Calculated properties

* AgCuIn2Te4 (I-4, #82): r2SCAN+rVV10 vibrational entropy (50 K) 73.6 J/(mol K), vibrational entropy (100 K) 164.0 J/(mol K), vibrational entropy (200 K) 285.6 J/(mol K), vibrational entropy (298 K) 362.4 J/(mol K), vibrational entropy (600 K) 499.2 J/(mol K), vibrational entropy (1000 K) 600.8 J/(mol K)